Simulation summary

r²SCAN run on Ge [#55] finished: unit cell volume = 380.1 Å³, number of atoms in the cell = 16, volume per atom = 23.76 Å³
r²SCAN run on AuMn [Pm-3m] finished: unit cell volume = 32.91 Å³, number of atoms in the cell = 2
PET-OMAD-S (machine-learned potential) run on InGaSb2N4 [R3m] finished: unit cell volume (hexagonal axes, 24 atoms) = 367.7 Å³, volume per atom = 15.32 Å³
PBE+D3(BJ) run on BiSb3Te6 [#160] finished: unit cell volume (hexagonal axes) = 959.7 Å³, number of formula units Z = 3
BEEF-vdW run on Y2NO [C2/m] finished: unit cell volume = 115.6 Å³, number of atoms in the cell = 8
GGA-PBEsol run on Pt3PdCoNiGe6 [#6] finished: unit cell volume (12 atoms) = 175.8 Å³, volume per atom = 14.65 Å³
PET-MAD-S 1.6 (machine-learned potential) run on KNaZrCl6 [I-4] finished: unit cell volume (Z = 2) = 491.3 Å³
r²SCAN run on NaB3CN2 [#63] finished: unit cell volume (Z = 4) = 313.0 Å³
r²SCAN run on rock-salt LaP [Fm-3m] finished: unit cell volume = 223.8 Å³, number of atoms in the cell = 8, volume per atom = 27.98 Å³
PET-OMat-S (machine-learned potential) run on AgSnTeSe [#160] finished: unit cell volume (hexagonal axes, 12 atoms) = 311.0 Å³, volume per atom = 25.91 Å³
r²SCAN+D3(BJ) run on Ti2Pt2S6TeSe [#8] finished: unit cell volume = 489.9 Å³, number of formula units Z = 2
r²SCAN run on SrZnAs2 [#44] finished: unit cell volume = 369.6 Å³, number of formula units Z = 4
r²SCAN run on RbPt2S3 [#166] finished: unit cell volume (hexagonal axes, Z = 6) = 880.9 Å³
r²SCAN+rVV10 run on Ni2GeTe5 [P-3m1] finished: unit cell volume = 1913 Å³, number of formula units Z = 10, volume per atom = 23.91 Å³
PET-OMat-S (machine-learned potential) run on Ag2BiGaSe4 [C2/m] finished: unit cell volume (Z = 2) = 366.9 Å³
GGA-PBE run on ZrNbMoB7 [#166] finished: unit cell volume (hexagonal axes, Z = 6) = 557.4 Å³, volume per atom = 9.290 Å³
r²SCAN+rVV10 run on Ba2Rh3Ir [#166] finished: unit cell volume (hexagonal axes, 18 atoms) = 359.3 Å³
r²SCAN run on Al2S3 [#44] finished: unit cell volume (10 atoms) = 219.4 Å³
r²SCAN+rVV10 run on CsPbAs [R3m] finished: unit cell volume (hexagonal axes, 9 atoms) = 332.6 Å³, volume per atom = 36.95 Å³
HSE run on Ag2GeSSe2 [#44] finished: unit cell volume (12 atoms) = 294.8 Å³, volume per atom = 24.57 Å³
GGA-PBE run on Ga3AlAs4 [#156] finished: unit cell volume (8 atoms) = 189.6 Å³
WC run on V6In2N [#225] finished: unit cell volume = 488.7 Å³, number of atoms in the cell = 36, volume per atom = 13.58 Å³
r²SCAN run on BeCu2GeS4 [#42] finished: unit cell volume (Z = 4) = 548.8 Å³, volume per atom = 17.15 Å³
BEEF-vdW run on Ba4PN [#10] finished: unit cell volume = 259.0 Å³, number of formula units Z = 1